Calculated properties

According to r²SCAN, the F 1s core level of Sr5(PO4)3F [P63/m] (reference: LiF, in space group 225) has a core-level ΔEb of 0.79 eV, a ΔBE (initial-state contribution) of 1.62 eV and a screening contribution to the core-level shift of -0.83 eV.